DFT results

formula	space group	theory	remark	enthalpy of mixing ΔH_mix from the Cmc21 end members InAlS2Se and GaAlS2Se [meV atom⁻¹]
InGaAl2S4Se2	Cm, no. 8	LDA	doubtful: it includes the strain energy of another functional's geometry	4.700